Computed values

At the DFT-HSE06 level, trigonal Cr₆O (P-31m, #162) shows an average DOS within approximately ±0.2 eV of the Fermi level of 0.370 states/eV per atom, an elastic modulus C11 of 307.8 GPa, an elastic modulus C12 of 277.2 GPa, an elastic modulus C13 of 220.0 GPa, an elastic modulus C33 of 484.0 GPa and an elastic modulus C44 of -338.1 GPa. According to DFT-PBEsol, SrMgPd2Zn (I-4m2) has an average DOS within approximately ±0.2 eV of the Fermi level of 0.365 states/eV per atom, an arithmetic mean of the Voigt and Reuss shear moduli of 26.71 GPa, a Hill-averaged Young's modulus of 71.62 GPa, an elastic modulus C11 of 101.1 GPa, an elastic modulus C12 of 48.12 GPa and an elastic modulus C13 of 68.23 GPa. According to DFT-r2SCAN, trigonal Cu₃In₂ (P-3m1, #164) (on the lattice of Ag3In2) has an average DOS within approximately ±0.2 eV of the Fermi level of 0.291 states/eV per atom, an orientationally averaged unscreened plasma frequency of 6.006 eV, an in-plane Drude plasma frequency of 6.214 eV, a Drude plasma frequency for light polarized along c of 5.566 eV, a direction-averaged ρλ of 14.25 10⁻¹⁶ Ω m² and an ab-plane ρ × λ of 13.33 10⁻¹⁶ Ω m². At the DFT-PBEsol level, a (11-20)-oriented hexagonal HfAuZn₄ surface (P6/mmm, #191) (4.3 Å film) shows an average DOS within approximately ±0.2 eV of the Fermi level of 0.631 states/eV per atom. At the DFT-PBEsol level, tetragonal UNi₂P₂ (I4/mmm, #139) (+2.25% uniaxial strain along [110]) (remark: doubtful: the average over energy may be far from the value at the Fermi level itself, and can even change the other way) shows an average DOS within approximately ±0.2 eV of the Fermi level of 1.330 states/eV per atom. At the rMS-RPBEl level, orthorhombic BaSbAs (Amm2, #38) (at 4.5 GPa) (remark: doubtful) shows an average DOS within approximately ±0.2 eV of the Fermi level of 0.283 states/eV per atom. According to vdW-DF2, trigonal CoAu₂CuIn₂ (P3m1, #156) has an average DOS within approximately ±0.2 eV of the Fermi level of 0.627 states/eV per atom, an electron spin polarization in an energy window around E_F of -37.52 % and a largest on-site spin moment of 0.630 Bohr magnetons. At the DFT-PBEsol level, AlB2-type tantalum diboride (-1.5% biaxial strain in the (10-10) plane) shows an average DOS within approximately ±0.2 eV of the Fermi level of 0.312 states/eV per atom, an average electron speed at the Fermi level of 9.095 10⁵ m/s, an energy difference ΔE with respect to the unstrained lattice of 8.759 meV atom⁻¹ and a ⟨σ_∥⟩ (tension positive) of -10.44 GPa. At the TM level, the (11-20) surface of InSnBi (P3m1) (8.5 Å film) (remark: doubtful) shows an average DOS within approximately ±0.2 eV of the Fermi level of 0.517 states/eV per atom. According to r2SCAN+SOC, a (100)-oriented orthorhombic Ba₃Ge₄ surface (Immm, #71) (10.6 Å film) has an average DOS within approximately ±0.2 eV of the Fermi level of 0.365 states/eV per atom. According to rMS-RPBEl, tetragonal ordered Fe₃Ga₀.₅Al₀.₅ (P4/mmm, #123) has an average DOS within approximately ±0.2 eV of the Fermi level of 0.406 states/eV per atom, an electron spin polarization in an energy window around E_F of -52.96 % and a largest on-site spin moment of 2.422 Bohr magnetons. At the BEEF-vdW level, a (10-11)-oriented rhombohedral PdAu₂ surface (R-3m, #166) (13.5 Å film) (remark: doubtful) shows an average DOS within approximately ±0.2 eV of the Fermi level of 0.470 states/eV per atom.